Calculated properties

ZrSiO4 [I41/amd], N on O's site next to Y on Zr's site
functional: HSE06
remark: the host may rearrange around N_O–Y_Zr(+1)
E_bind (energy released on pairing) for N_O^+2 + Y_Zr^-1 → (N_O-Y_Zr)^+1: 0.73 eV

IrPtZn4Si2 [P-6m2]
functional: r2SCAN
electronic density of states at the Fermi level N(EF): 0.14 per eV per atom

copper germanium telluride [Imm2], (010) surface plane, slab thickness = 18.8 Å
functional: HSE12s
remark: doubtful: it includes the strain energy of another functional's geometry
specific surface energy: 0.25 J/m²

Sc7NiI12 [R-3], neutral Sc self-interstitial (Sc_i), periodic cell with 40 atoms
functional: HSE06
total spin moment per cell: 3 Bohr magnetons
largest atomic spin magnetic moment: 0.712 Bohr magnetons

Ni3Se8 [R-3]
functional: r2SCAN
Js: 0.053 T
spin polarization at EF: 40 %

La2MgIr2 [C2/c]
functional: r2SCAN
Mg quadrupolar coupling constant CQ (absolute value): 13.2 MHz
maximum magnesium nuclear quadrupole resonance (NQR) frequency: 3.87 MHz

Pd3TeO6 [C2/m], temperature: 900, bands: hse06, carriers: electrons, doping: 19
functional: strained cells' stresses (r2SCAN)
longitudinal elastic stiffness given to AMSET: 212 GPa

Cr3V deposited on amorphous ZrO2
functional: r2SCAN
remark: a learned potential made the glass; this method failed a lab check: effective work function on HfO₂
effective metal work function: 3.962 eV